tetragonal RbAgO (110)/cubic beryllium selenide (100) interface / r2SCAN+rVV10 with HSE06 band edges / valence band step from BeSe to RbAgO -2.43 eV / conduction band step from BeSe to RbAgO -2.89 eV
trigonal zirconium disulfide (0001)/trigonal selenium (10-10) interface / r2SCAN+rVV10 with HSE06 band edges / valence band step from Se to ZrS2 -1.35 eV / conduction band step from Se to ZrS2 -1.25 eV
defect chalcopyrite zinc aluminum telluride (100)/hexagonal molybdenum diselenide (0001) interface / r2SCAN+rVV10 with HSE06 band edges / valence band step from MoSe2 to ZnAl2Te4 -0.79 eV / conduction band step from MoSe2 to ZnAl2Te4 0.00 eV
palmierite-type Ba3P2O8 (0001)/tetragonal tin dioxide (101) interface / r2SCAN+rVV10 with HSE06 band edges / valence band step from SnO2 to Ba3P2O8 2.13 eV / conduction band step from SnO2 to Ba3P2O8 6.34 eV
wurtz-stannite Cu2MgSiS4 (010)/monoclinic Ba2Bi2O5 (100) interface / r2SCAN+rVV10 with HSE06 band edges / valence band step from Ba2Bi2O5 to Cu2MgSiS4 1.92 eV / conduction band step from Ba2Bi2O5 to Cu2MgSiS4 2.30 eV
cubic silver chloride (100)/trigonal tin diselenide (0001) interface, coincidence cell 2 / r2SCAN+rVV10 with HSE06 band edges / valence band step from SnSe2 to AgCl 0.382 eV / conduction band step from SnSe2 to AgCl 1.47 eV
cubic barium zirconate (110)/cubic germanium (100) interface, coincidence cell 3 / r2SCAN+rVV10 with HSE06 band edges / valence band step from Ge to BaZrO3 -4.01 eV / conduction band step from Ge to BaZrO3 -0.00216 eV
monoclinic gallium oxide (100)/cubic lead sulfide (100) interface / r2SCAN+rVV10 with HSE06 band edges / valence band step from PbS to Ga2O3 -3.01 eV
Cmc21 SrBi2Ta2O9(110) on Fdd2 PdF4(110) / r2SCAN+rVV10 with HSE06 band edges / valence band step from PdF4 to SrBi2Ta2O9 0.66 eV / conduction band step from PdF4 to SrBi2Ta2O9 1.44 eV
R-3m SnSb2Te4(0001) on R-3c Cr2O3(0001) / r2SCAN+rVV10 with HSE06 band edges / valence band step from Cr2O3 to SnSb2Te4 1.59 eV / conduction band step from Cr2O3 to SnSb2Te4 -2.74 eV
cubic lithium telluride (111)/tetragonal lanthanum oxytelluride (103) interface / r2SCAN+rVV10 with HSE06 band edges / valence band step from La2O2Te to Li2Te -0.531 eV / conduction band step from La2O2Te to Li2Te -0.228 eV
P21 Te2O5(100) on P41212 TeO2(100) / r2SCAN+rVV10 with HSE06 band edges / valence band step from TeO2 to Te2O5 -1.02 eV / conduction band step from TeO2 to Te2O5 -1.81 eV
ε-GaSe (0001)/orthorhombic Y3TaO7 (110) interface / r2SCAN+rVV10 with HSE06 band edges / valence band step from Y3TaO7 to GaSe 1.50 eV / conduction band step from Y3TaO7 to GaSe -1.78 eV
cubic strontium sulfide (100)/cubic cesium fluoride (100) interface / r2SCAN+rVV10 with HSE06 band edges / valence band step from CsF to SrS 4.45 eV / conduction band step from CsF to SrS 0.517 eV
tetragonal zinc fluoride (100)/tetragonal lanthanum oxybromide (001) interface / r2SCAN+rVV10 with HSE06 band edges / valence band step from LaOBr to ZnF2 -2.45 eV / conduction band step from LaOBr to ZnF2 -1.33 eV
hexagonal CaAgP (10-10)/cubic germanium telluride (111) interface / r2SCAN+rVV10 with HSE06 band edges / valence band step from GeTe to CaAgP -0.224 eV / conduction band step from GeTe to CaAgP -0.364 eV